{"formula": "Pd-Cu-Zn compound Pd2CuZn", "sg": "P4/mmm", "xc": "r2SCAN", "ρ_calc [g/cc]": 10.50, "energy above the lowest-energy combination of other phases [meV/atom]": 15, "N(EF) [per eV per atom]": 0.18}
{"formula": "CaGe2 (calcium germanide)", "sg": "I4_1/amd", "xc": "r2SCAN", "atomic volume [Å^3/atom]": 23}
{"formula": "LaThPd2Si6 (lanthanum thorium palladium silicide)", "sg": "P4mm", "case": "element: Pd", "xc": "r2SCAN", "average screening-induced shift of the palladium 3d5/2 level [eV]": 0.73}
{"formula": "CaBiI (calcium bismuth iodide)", "sg": "P2_1/m", "xc": "r²SCAN+rVV10", "atomic volume [Å^3/atom]": 32}